Calculated properties

Formula; Space group; Method; Result
TiSeTe; C2/m; r²SCAN+rVV10; "unit cell volume (12 atoms) 298.0 Å³; volume per atom 24.83 Å³"
Cs2ZnGe3Se8; P2_12_12_1; rev-vdW-DF2; unit cell volume (56 atoms) 1683 Å³
KAl2O2(PO4); C2/c; r²SCAN; "unit cell volume 502.0 Å³; number of formula units Z 4"
YAuLi; Cm; r²SCAN; "unit cell volume 247.0 Å³; number of formula units Z 4; volume per atom 20.58 Å³"
TiW2; I4/mmm; PBE; "unit cell volume 96.03 Å³; number of atoms in the cell 6; volume per atom 16.00 Å³"
Hf2PtAl3; Cmmm; HSE06; "unit cell volume 206.9 Å³; number of formula units Z 2"
Nb2Fe3Sn2; R3m; r²SCAN; "unit cell volume (hexagonal axes) 325.8 Å³; number of formula units Z 3; volume per atom 15.52 Å³"
NbPt2S5Se; P3m1; rVV10; "unit cell volume 181.3 Å³; number of atoms in the cell 9"
MnNiCl2Br2; C2/m; LDA; unit cell volume (Z = 2) 245.4 Å³
Ga14O20S; P-1; HSE06; "unit cell volume 760.2 Å³; number of formula units Z 2; volume per atom 10.86 Å³"
Sc2AlInO6; Cm; MACE-MPA-0 (machine-learned potential); "unit cell volume 250.6 Å³; number of formula units Z 2; volume per atom 12.53 Å³"
ZrRu3C; Pm-3m; r²SCAN; unit cell volume (Z = 1) 67.55 Å³
Sr3RhZn2; Pnma; r²SCAN+rVV10; "unit cell volume 709.0 Å³; number of atoms in the cell 24; volume per atom 29.54 Å³"
Zn2AlPN4; I-4; HSE06; "unit cell volume 166.1 Å³; number of atoms in the cell 16; volume per atom 10.38 Å³"
ordered AlP0.5As0.5; R3m; PBE; "unit cell volume (hexagonal axes) 266.5 Å³; number of atoms in the cell 12"
Sn2TeSe; R3m; r²SCAN+rVV10; "unit cell volume (hexagonal axes) 354.5 Å³; number of formula units Z 3; volume per atom 29.54 Å³"
LiBeSb; P6_3mc; PW91; unit cell volume (Z = 2) 102.1 Å³
CsRb3Au4; R-3m; r²SCAN; "unit cell volume (hexagonal axes) 1045 Å³; number of formula units Z 3"
CsNa2MnS4; I-42m; PBE; "unit cell volume 454.7 Å³; number of atoms in the cell 16"
Sr3Pt2Sn2; Pbcm; r²SCAN; unit cell volume (28 atoms) 772.0 Å³
CuAlSe2; Pmn2_1; SevenNet-0 (machine-learned potential); "unit cell volume 179.2 Å³; number of atoms in the cell 8"
Zn3Be12GeSe16; I-43m; r²SCANh; unit cell volume (Z = 2) 1212 Å³
NaCaAlSi2O7; Cmm2; r²SCAN; unit cell volume (48 atoms) 586.6 Å³
LaRuGe; P4/nmm; HSE06; "unit cell volume (6 atoms) 132.8 Å³; volume per atom 22.14 Å³"